First-principles data

In experiments on ReSi1.75 (alloy), the band gap is 0.16 eV (single crystal, from high-temperature intrinsic region, resistivity vs temperature).
Task: estimate the HSE06 result for Re<sub>4</sub>Si<sub>7</sub> [Cm, monoclinic] (single point on the r2SCAN geometry).
Answer: computed energy gap 0.36 eV

Q: What does HSE06 give for CsV(SO4)2 [P-3]?
A: The computed energy gap is 3.23 eV.

Task: estimate the HSE06 result for Hg<sub>2</sub>Zn<sub>2</sub>S<sub>3</sub>Te [P3m1, trigonal] (remark: doubtful: the run may have ended in a false, metastable or unconverged electronic or spin state).
Answer: computed energy gap 0.17 eV

Q: What does HSEsol give for TaZn<sub>7</sub>Ge<sub>8</sub>As<sub>12</sub>P<sub>4</sub> [P1, triclinic]?
A: The computed energy gap is 0.00 eV.

Q: What does r2SCANh give for Ti<sub>2</sub>TaP<sub>6</sub>SeO<sub>24</sub> [R3, rhombohedral]?
A: The computed energy gap is 1.84 eV.

Q: What does HSE06 give for MgPd<sub>2</sub>Cd [Fm-3m, cubic] (same cell size and shape as MgPd<sub>2</sub>Cu)?
A: The computed energy gap is 0.00 eV.

Task: estimate the r2SCAN result for Mg<sub>2</sub>Ni<sub>2</sub>Zn [Immm, orthorhombic].
Answer: computed energy gap 0.00 eV

Q: What does HSE06 give for BeTl<sub>2</sub>SiTe<sub>4</sub>(1 0 0) [I-42m, tetragonal] (thickness t = 8.3 Å)?
A: The computed energy gap is 1.04 eV.

Q: What does DD-r2SCANH with spin-orbit coupling give for SrCa<sub>3</sub>O<sub>4</sub> [Pm-3m, cubic]?
A: The computed energy gap is 6.38 eV.

Q: What does HSE06 give for SrAsF [Cmcm, orthorhombic] (same cell size and shape as BaAsF)?
A: The computed energy gap is 0.00 eV.

Task: estimate the DSH result for Ti<sub>3</sub>GeO<sub>8</sub> [Pmmm, orthorhombic].
Answer: computed energy gap 3.83 eV

Q: What does HSE06 give for C12H12FeN10O2 [P21/c]?
A: The computed energy gap is 2.94 eV.